Calculations on Mg5Bi (Cmmm) with r2SCAN meta-GGA yield an unscreened free-carrier plasma energy ħω_p of 6.80 eV, a lowest unscreened intraband plasma energy over electric-field directions of 6.74 eV, a lowest plasmon energy of 11.67 eV, a plasmonic FOM (−Re ε/Im ε) at 633 nm of 0.87, a solar absorptance of an opaque sample of 22 % and a visible light transmittance of a 10 nm film of 19 %.

Calculations on Hf3Zr2Sb2 (C2/m) with r2SCAN meta-GGA yield a number of 5p electrons per antimony atom in filled states of 3.6 and a centroid of the occupied Sb 5p PDOS (EF = 0) of -3.74 eV.

With r2SCAN+rVV10, we obtain for BaGdAgS3 (Cmcm) (300 K) a lattice component of thermal conductivity (κl) of 2.1 W/(m·K), an isotopically pure κph of 2.2 W/(m·K), a phonon thermal conductivity κph in grains of size 100 nm of 1.6 W/(m·K), a thermal diffusivity of the lattice of 1.3 mm²/s, a volumetric specific heat at constant volume of 1.61 MJ/(m³ K) and a mode-heat-capacity-weighted average anharmonic linewidth as a percentage of frequency of 2.2.

Calculations on Mg2SeS (R-3m) with r2SCAN meta-GGA yield a root mean square atomic displacement (Mg, ∥ c, 298 K) of 0.099 angstrom, an rms displacement of Mg perpendicular to c at 298 K of 0.100 angstrom, a root mean square atomic displacement (Se, ∥ c, 298 K) of 0.084 angstrom, an rms displacement of Se perpendicular to c at 298 K of 0.083 angstrom, a root mean square atomic displacement (S, ∥ c, 298 K) of 0.084 angstrom and an rms displacement of S perpendicular to c at 298 K of 0.085 angstrom.

Calculations on vacancy-ordered double perovskite Cs2PbCl6 (Fm-3m) (keeping the Cs2GeCl6 lattice) with GW (G0W0 from r2SCAN) yield a computed lowest direct bandgap of 3.559 eV.

With r2SCAN meta-GGA, we obtain for Ba2Si3O8 (P21/c) (300 K) a lattice thermal conductivity along the a axis within a single 100 nm grain of 1.1 W/(m·K), a lattice contribution to the thermal conductivity along b within one grain of size 100 nm of 2.0 W/(m·K) and a grain-interior phonon thermal conductivity parallel to c at 100 nm grain size of 1.1 W/(m·K).

Calculations on CaPbGa4O8 (Imm2) with r2SCAN meta-GGA yield an energy above the ground-state hull of 19 meV per atom, a cohesive energy of 4.92 eV per atom, a ρ of 5.69 g/cc and a heat of formation with spin-orbit effects included of -2.112 eV per atom.

Calculations on La4Ni2O9 (P2/c) with r2SCAN+U yield a ρ of 7.07 g/cc and an E_compound − E_competing phases of 87 meV per atom.

Calculations on Zn12Al17 (I-43m) with r2SCAN meta-GGA yield a Zn 3d PDOS at EF (states/eV/Zn atom) of 0.014 and an Al 3p PDOS at EF (states/eV/Al atom) of 0.25.

With r2SCAN+U shifted to the HSE06 gap, we obtain for BaTi3(BO3)4 (C2) a principal index of refraction at λ = 589 nm with vibration direction 44° from c of 1.62, a refractive index along the b axis at 589 nm of 1.84 and a 589 nm refractive index along an indicatrix axis inclined at 22° to a of 1.95.

Calculations on BaLaCuS3 (Pnma) with r2SCAN+SOC (remark: The undoped crystal's own electrons and holes change the coefficient by 10 μV/K or more up to 10¹⁸ per cm³ at 900 K, and the second set's often at heavier doping and lower temperature too. Those values hang on the gap, and on giving electrons and holes the same relaxation time. r2SCAN usually makes a gap too narrow) yield a Seebeck coefficient at zero doping and 900 K with 1/τ(E) ∝ DOS(E) of -725 uV/K.

Calculations on n-type conduction in Y2Cl3 (C2/m) with HSE06+SOC yield a thermopower at 300 K for a doping level of 1e+18 cm⁻³ of -624 uV/K, a thermopower at 300 K for a doping level of 1e+19 cm⁻³ of -426 uV/K, a thermopower at 300 K for a doping level of 1e+20 cm⁻³ of -237 uV/K and a thermopower at 300 K for a doping level of 1e+21 cm⁻³ of -98 uV/K.

Calculations on Y2Ru2Si2B (C2/m) with r2SCAN meta-GGA yield a volume-normalized absorption cross section of a small nanosphere in water (400–700 nm) of 13 μm²/μm³ and a volume-normalized absorption cross section of a small nanosphere in water (700–1350 nm) of 6.2 μm²/μm³.

Calculations on ordered Ba0.5Sr0.5Au (Amm2) with r2SCAN meta-GGA yield a volume-normalized absorption cross section of a small nanosphere in water (400–700 nm) of 33 μm²/μm³ and a volume-normalized absorption cross section of a small nanosphere in water (700–1350 nm) of 9.4 μm²/μm³.

With vdW-DF-C09, we obtain for a W substitutional on vanadium in VIr6Rh (P4/mmm) (substituted fraction x = 1/4) (remark: doubtful: it includes the strain energy of another functional's geometry) a substitution energy of 0.61 eV.

Calculations on Tl6SeI4 (P4/mnc) with DFT (PBEsol) yield an enthalpy of formation of -0.52 eV per atom. Measurements on Tl6SeI4 (P4/mnc) find a formation enthalpy of -609.7 kJ/mol (298 K, EMF).

Calculations on Sr2CaNi9 (R-3m) with r2SCAN meta-GGA yield a Sr 4d PDOS at EF (states/eV/Sr atom) of 0.23, a Ca 3d PDOS at EF (states/eV/Ca atom) of 0.12 and a Ni 3d PDOS at EF (states/eV/Ni atom) of 0.74.

With HSE06 hybrid DFT, we obtain for KCrSn2Br8 (P-1) a computed direct gap Eg^dir of 2.46 eV and a computed energy gap including spin-orbit interaction of 2.33 eV.

Calculations on Ni2PdSn4 (R-3m) with r2SCAN meta-GGA yield an average Bader volume per Ni atom of 14.6 Å^3, an average Bader volume per Pd atom of 20.0 Å^3 and an average Bader volume per Sn atom of 21.1 Å^3.

Calculations on rutile SnO2 ((100) in-plane biaxial strain of -0.75%) with DFT (PBEsol) yield a lowest optical phonon frequency at Γ (imaginary shown as negative) of 99.21 cm^-1.

With r2SCAN+rVV10, we obtain for RbHg2InS4 (I222) a computed energy gap of 2.02 eV.

With r2SCAN+rVV10, we obtain for K2NbBrCl6 (P1) an enthalpy of formation of -1.75 eV per atom.

Calculations on Ba2YNbO6 (Fm-3m) with G0W0 from r2SCAN yield a computed difference between the direct and fundamental G0W0 band gaps without excitonic effects of 0.00 eV.

With r2SCAN meta-GGA, we obtain for GaAm2SbO7 (Imma) a m*h,b of 1.6 m_e, an effective mass of holes in the c direction of 8.1 m_e and a hole effective mass along the a axis of 14 m_e.

Calculations on interstitial Cl in melt-quenched amorphous Al0.5N0.5 with HSE06 hybrid DFT (remark: this method missed its lab check in oxides; a learned potential made the glass; only 2 of 6 sites gave a value) yield a σ[ε_vert(+1→0) − E_VBM] over sites of 0.32 eV.

Calculations on Cu12Au3Zn (P4/mmm) with r2SCAN meta-GGA yield an enthalpy of formation of -0.04 eV per atom.

Calculations on a Cl substitutional on S in NbS4 (C2/c) (frac. coords [0.01, 0.15, 0.02], Wyckoff symbol 8f) with r2SCAN+rVV10 with HSE06 band edges (remark: further charges may be stable) yield a N_unpaired (q = 0) of 1 and a N_unpaired (q = -1) of 0.00.

Calculations on CoCrSbO6 (P42nm) with r2SCAN+U yield a rigidity modulus of 108 GPa, an E-modulus of 278 GPa, a Poisson ratio (ν) of 0.29, a ρ of 6.08 g/cc, a bulk modulus of 219 GPa and an elastic anisotropy (universal index) of 1.5.

Calculations on Ba3Sr4Au2 (C2/m) with r2SCAN meta-GGA yield a closest Sr–Au contact distance of 3.09 angstrom, a closest Ba–Au contact distance of 3.24 angstrom and a closest Ba–Sr contact distance of 4.17 angstrom.

With r2SCAN meta-GGA, we obtain for Sr2Al3Sn (R-3m) a Vzz(Sr) of -1.32 ×10²¹ V/m², an asymmetry parameter η of the Sr EFG tensor of 0.00, a magnitude of the Sr quadrupole coupling constant of 9.72 MHz, a maximum strontium nuclear quadrupole resonance (NQR) frequency of 1.62 MHz, a Vzz(Al) of 1.67 ×10²¹ V/m² and an asymmetry parameter η of the Al EFG tensor of 0.85.

With r2SCAN+rVV10, we obtain for K3Sc2HfTe6 (C2/m) a ρλ product along the least favorable axis of 181 ×10⁻¹⁶ Ω m².

Calculations on Zr4Ag5 (I4/mmm) with r2SCAN meta-GGA yield a number of 4d electrons per zirconium atom in filled states of 3.1, a centroid of the occupied Zr 4d PDOS (EF = 0) of -1.74 eV, a number of 4d electrons per silver atom in filled states of 9.8 and a centroid of the occupied Ag 4d PDOS (EF = 0) of -5.26 eV.